Calculations on HfZrBr8 [P2] with rVV10 yield a wavenumber of the lowest-lying optical phonon at the Brillouin zone centre (negative if imaginary) of 31.94 cm-1.
With HSE06, we obtain for cubic ZnAgGe [F-43m, No. 216] a wavenumber of the lowest-lying optical phonon at the Brillouin zone centre (negative if imaginary) of 112.0 cm-1.
With AM05, we obtain for orthorhombic Cd3STe2 [Imm2, No. 44] a wavenumber of the lowest-lying optical phonon at the Brillouin zone centre (negative if imaginary) of 33.20 cm-1.
With MACE-MPA-0+D3(BJ) (machine-learned potential), we obtain for monoclinic ScSeF [C2/m, No. 12] (+0.75% equibiaxial strain in (001)) a wavenumber of the lowest-lying optical phonon at the Brillouin zone centre (negative if imaginary) of 84.47 cm-1.
Calculations on trigonal AgAlS2 (silver aluminum sulfide) [P3m1, No. 156] (+1.5% equibiaxial strain in (0001)) with PBEsol yield a wavenumber of the lowest-lying optical phonon at the Brillouin zone centre (negative if imaginary) of 48.30 cm-1, a mean high-frequency relative permittivity of 7.964, a n∞ (orientational average) of 2.822 and a Δn (ne − no) of 0.145. In experiments on unstrained AgAlS2 (chalcopyrite, I-42d), the refractive index is 2.3.
With PBEsol, we obtain for hexagonal ZnBaOPo [P63mc, No. 186] a wavenumber of the lowest-lying optical phonon at the Brillouin zone centre (negative if imaginary) of 31.95 cm-1.
Calculations on hexagonal TaLiTe2 [P63/mmc, No. 194] with optB88-vdW yield a wavenumber of the lowest-lying optical phonon at the Brillouin zone centre (negative if imaginary) of 31.41 cm-1.
With PBEsol, we obtain for Ti5Cu3 [P4/mmm] a wavenumber of the lowest-lying optical phonon at the Brillouin zone centre (negative if imaginary) of 84.70 cm-1, an ab-plane electron-phonon resistivity at 300 K of 35.50 μΩ·cm, a phonon resistivity ρph parallel to c at T = 300 K of 42.95 μΩ·cm, a dimensionless electron–phonon coupling λel-ph of 0.473 and a 300 K electron mean free path of 4.918 nm.
Calculations on tetragonal HgLi2SiSe4 [I-42m, No. 121] with r2SCAN yield a wavenumber of the lowest-lying optical phonon at the Brillouin zone centre (negative if imaginary) of 41.65 cm-1, a directionally averaged lattice thermal conductivity κL at 300 K of 2.135 W/mK, a κL perpendicular to c at 300 K of 2.325 W/mK and an average lattice thermal conductivity of the isotopically pure crystal at 300 K of 2.170 W/mK.
Calculations on monoclinic BiSbSTeSe [Cm, No. 8] (-1% equibiaxial strain in (100)) with r2SCAN+D3(BJ) yield a wavenumber of the lowest-lying optical phonon at the Brillouin zone centre (negative if imaginary) of 31.63 cm-1.
With r2SCAN, we obtain for ZnPbF6 [R-3] (+2% uniaxial strain along [1-100]) a wavenumber of the lowest-lying optical phonon at the Brillouin zone centre (negative if imaginary) of 117.3 cm-1.
With PBEsol, we obtain for Nb2V3Al [R-3m] a wavenumber of the lowest-lying optical phonon at the Brillouin zone centre (negative if imaginary) of 140.5 cm-1.
Calculations on tetragonal Al6Rh4NbTa [I4/mmm, No. 139] with PET-OMat-S (machine-learned potential) yield a wavenumber of the lowest-lying optical phonon at the Brillouin zone centre (negative if imaginary) of 102.5 cm-1.
Calculations on monoclinic Pt2SnNbSe8 [P2/m, No. 10] with r2SCAN+rVV10 yield a wavenumber of the lowest-lying optical phonon at the Brillouin zone centre (negative if imaginary) of -92.92 cm-1.
With r2SCAN, we obtain for monoclinic Sn2Cd2NAs3 [C2, No. 5] a wavenumber of the lowest-lying optical phonon at the Brillouin zone centre (negative if imaginary) of 50.70 cm-1.
With PBEsol, we obtain for Ga4PAsSb2 [Amm2] a wavenumber of the lowest-lying optical phonon at the Brillouin zone centre (negative if imaginary) of 44.45 cm-1, a directionally averaged lattice thermal conductivity κL at 300 K of 18.21 W/mK and an average lattice thermal conductivity of the isotopically pure crystal at 300 K of 18.54 W/mK.